Calculated properties

1. NbWO4 (100) surface [I-4m2, #119], 6.0-Å-thick slab: PBE specific surface energy 1.29 J m-2
2. CsCaAl4Ge4 (001) surface [P4/mmm, #123], alternative slab cut: PBE specific surface energy 0.42 J m-2